LaGeRuO6 (P-31m) was studied in r²SCAN, where its total magnetic moment equals 0.00 μB per formula unit.
Within r2SCAN+rVV10, VMn2CrTa2 (C2/m) (remark: doubtful; another spin order may be lower) is found to have a total magnetic moment of 2.41 μB per formula unit.
Within HSE06, V2AlO4 (I-4m2) is found to have a total magnetic moment of 0.00 μB per formula unit.
VAlC2 (P3m1) was studied in PBEsol, where its total magnetic moment equals 0.09 μB per formula unit.
rubidium iron molybdate (P-3) was studied in r²SCAN, where its total magnetic moment equals 0.00 μB per formula unit.
Within rev-vdW-DF2, CdI2-type hafnium(IV) selenide is found to have a total magnetic moment of 0.00 μB per formula unit.
Within HSE06, Sr8CoIrAu2 (I4/mmm) (remark: another spin order may be lower) is found to have a total magnetic moment of 1.86 μB per formula unit.
Within PBEsol, MgFeMnV (F-43m) (remark: doubtful; another spin order may be lower) is found to have a total magnetic moment of 1.95 μB per formula unit.
FeCo9O20 (P-1) was studied in r2SCAN+U+rVV10, where its total magnetic moment equals 0.00 μB per formula unit.
Within r²SCAN, Nb2BaCsS6 (P-3m1) is found to have a total magnetic moment of 0.00 μB per formula unit.
Co2Sb2O5 (P1) was studied in r2SCAN+U+rVV10, where its total magnetic moment equals 0.00 μB per formula unit.
double perovskite bismuth nickel manganese oxide (P21/c) was studied in r2SCAN+U, where its total magnetic moment equals 5.0 μB per formula unit.
Within r2SCAN+U, MnNiLi2O4 (C2/m) is found to have a total magnetic moment of 0.00 μB per formula unit.
CuSiF6 (P-1) was studied in vdW-DF, where its total magnetic moment equals 1.00 μB per formula unit.
FeCo3 (Pmmm) was studied in PBEsol (remark: another spin order may be lower), where its total magnetic moment equals 7.19 μB per formula unit.
Ni2Pt2CoMo3 (Pmmm) was studied in PBEsol, where its total magnetic moment equals 0.29 μB per formula unit.
MnSr2O3 (Pnma) was studied in r²SCAN, where its total magnetic moment equals 0.00 μB per formula unit.
Within HSE06, CaCu3SiGe3O12 (R-3) (remark: another spin order may be lower) is found to have a total magnetic moment of 3.0 μB per formula unit.
Within r2SCAN+rVV10, C3H12CuN2O9S (P-1) is found to have a total magnetic moment of 1.00 μB per formula unit.
Pd3Ru2Co (R32) was studied in HSE06 (remark: another spin order may be lower), where its total magnetic moment equals 7.77 μB per formula unit.
Within v2-sregTM, RuCo5Cu2 (P-6m2) (remark: another spin order may be lower) is found to have a total magnetic moment of 8.53 μB per formula unit.
Li2Ti3VN6 (C2/m) was studied in r²SCAN (remark: the magnetic order is undecided), where its total magnetic moment equals 0.00 μB per formula unit.
CuPd3NiBa5 (Cmc21) was studied in r²SCAN, where its total magnetic moment equals 0.00 μB per formula unit.
strontium molybdenum trioxide (P21/m) was studied in r2SCAN+U+rVV10, where its total magnetic moment equals 0.00 μB per formula unit.
Within r²SCAN, La4Ge3Si (Pmm2) is found to have a total magnetic moment of 0.02 μB per formula unit.
Ni2FeO4 (Fd-3m) was studied in PBE+U, where its total magnetic moment equals 2.00 μB per formula unit.
Fe3(HPO4)4·4H2O (P21/c) was studied in r2SCAN+U, where its total magnetic moment equals 0.00 μB per formula unit.
Al2Ge2O7 (C2/c) was studied in HSE06, where its total magnetic moment equals 0.00 μB per formula unit.
NpNa3O4 (Fmmm) was studied in HSE06+SOC (remark: other calculations of this phase find no net moment), where its total magnetic moment equals 1.66 μB per formula unit.
Within r²SCAN, W2Al (I4/mcm) is found to have a total magnetic moment of 0.00 μB per formula unit.
Within r2SCAN+rVV10, CuLiCl4 (P-1) is found to have a total magnetic moment of 0.00 μB per formula unit.
Al2MgGeP4 (I-42m) was studied in r²SCAN, where its total magnetic moment equals 0.00 μB per formula unit.